Compound & Symmetry & Method & Result \\
\hline
Sc2IrRu3As4 & C222 & PBEsol & unit-cell volume (Z = 2) 330.4 Å³ \\
RbLa2SbO2 & P-3m1 & HSE06 & volume of the unit cell 146.5 Å³; number of formula units Z 1 \\
CrTiHfN3 & Imm2 & MACE-MPA-0 (machine-learned potential) & unit cell volume (12 atoms) 120.2 Å³ \\
α-LiAlO2 & R-3m & r2SCAN+D3(BJ) & unit-cell volume (hexagonal axes) 95.99 Å³; number of atoms in the cell 12 \\
PaSc3Pd12 & P4/mmm & r²SCAN & cell volume V (16 atoms) 258.4 Å³ \\
TaVC2 & R-3m & PBE & unit cell volume (hexagonal axes, Z = 3) 121.8 Å³ \\
BaPa2O6 & P63/mmc & r2SCANh & unit cell volume (18 atoms) 265.7 Å³; volume per atom 14.76 Å³ \\
HfMo2N3 & P-3m1 & r²SCAN & unit-cell volume 127.0 Å³; number of formula units Z 2; volume per atom 10.58 Å³ \\
LiMg2Ag3 & P-3m1 & PBE & unit cell volume (6 atoms) 106.8 Å³ \\
BaZnGe & P63/mmc & LDA & cell volume 155.3 Å³; number of formula units Z 2 \\
Ga3Sb2N & Cmc21 & PBEsol & unit cell volume 505.8 Å³; number of formula units Z 4 \\
α-Al2O3 & R-3c & LDA & cell volume (hexagonal axes, Z = 6) 249.2 Å³ \\
SrCaSn & F-43m & PET-OMAD-S (machine-learned potential) & cell volume (Z = 4) 454.0 Å³ \\
PuRu3C & Pm-3m & r²SCAN & cell volume (5 atoms) 71.35 Å³ \\
LiBeF3 & C2221 & PBE & volume of the unit cell 235.2 Å³; number of formula units Z 4 \\
LaIr2Zn2 & I4/mmm & HSE06 & unit cell volume 191.0 Å³; number of formula units Z 2 \\
MgCu2In2S5 & Cm & r2SCAN+D3(BJ) & volume of the conventional unit cell 423.7 Å³; number of atoms in the cell 20 \\
Mo & - & revPBE & unit cell volume (2 atoms) 31.96 Å³ \\
Cs2RuClBr5 & I4mm & mBEEF & conventional cell volume (18 atoms) 655.8 Å³ \\
Cs2AgLuCl6 & Fm-3m & r2SCAN+rVV10 & cell volume V 1169 Å³; number of formula units Z 4 \\
TaNb2Al9 & Fmmm & r²SCAN & cell volume 754.5 Å³; number of formula units Z 4 \\
Au2AsPS8 & P-4 & TM & unit-cell volume (12 atoms) 255.3 Å³; volume per atom 21.27 Å³ \\
TaPbSe2 & P-6m2 & PBE & unit-cell volume (4 atoms) 99.77 Å³ \\
BaZnOS & Cmcm & r²SCAN & cell volume V (Z = 4) 312.5 Å³ \\